Q: What does HSE06 give for orthorhombic MgSiN2 in Pna21 (carriers: electrons)?
A: The min[E_CB2(k) − E_CB1(k)] for k near the CBM (HSE06, up to 5 eV) is 1.07 eV.

Q: What does HSE06 give for monoclinic Ba6SbP3 in No. 11?
A: The min[E_CB2(k) − E_CB1(k)] for k near the CBM (HSE06, up to 5 eV) is 0.12 eV.

Q: What does HSE06 give for monoclinic calcium gallium aluminum oxide CaGaAl3O7 in No. 5 (carriers: electrons)?
A: The min[E_CB2(k) − E_CB1(k)] for k near the CBM (HSE06, up to 5 eV) is 2.66 eV.